Computed values

- Sr₂Pd₁₂Ga₇ (P-6, No. 174): r2SCAN cell volume 356.8 Å³, number of atoms in the cell 21, volume per atom 16.99 Å³
- Y2CoRu3P4 (C222): r2SCAN cell volume 301.2 Å³, number of formula units Z 2, volume per atom 15.06 Å³
- tetragonal tungsten silicide (I4/mmm, No. 139): PBEsol cell volume 80.09 Å³, number of atoms in the cell 6, volume per atom 13.35 Å³
- Ag12AuSb3 (Fmm2): r2SCAN cell volume (64 atoms) 1207 Å³
- bcc cobalt metal: SevenNet-0 (machine-learned potential) cell volume 21.83 Å³, number of atoms in the cell 2
- GeTeSe (P2₁/c, No. 14): r2SCAN+rVV10 cell volume (12 atoms) 363.7 Å³
- Sc₂HfZn₆ (P6/mmm, No. 191): r2SCAN cell volume (Z = 1) 151.5 Å³, volume per atom 16.84 Å³
- RbBiF₆ (rubidium hexafluorobismuthate) (R-3, No. 148): r2SCAN cell volume (hexagonal axes) 401.3 Å³, number of atoms in the cell 24, volume per atom 16.72 Å³
- FeNi₂ (I4/mmm, No. 139): EAM (force field) cell volume (Z = 2) 66.87 Å³, volume per atom 11.14 Å³
- Zr₂NbC₃ (I4/mmm, No. 139): r2SCAN cell volume (12 atoms) 148.9 Å³, volume per atom 12.41 Å³
- CdAl₄P₄Te (R3m, No. 160): mBEEF cell volume (hexagonal axes, 30 atoms) 679.0 Å³
- Co2N (Pnnm): r2SCAN+rVV10 cell volume 52.92 Å³, number of atoms in the cell 6
- Na₃LaAl₂P₄ (P2/m, No. 10): r2SCAN cell volume (Z = 1) 226.4 Å³
- ordered Cd₀.₂Zn₀.₈S₀.₂Te₀.₈ (I-4, No. 82): MACE-MPA-0 (machine-learned potential) cell volume 577.1 Å³, number of atoms in the cell 20
- CaFe2O4-type BaLa₂O₄: r2SCAN cell volume 502.0 Å³, number of formula units Z 4
- BiNiPoO₆ (P-31c, No. 163): r2SCAN+U cell volume (18 atoms) 232.7 Å³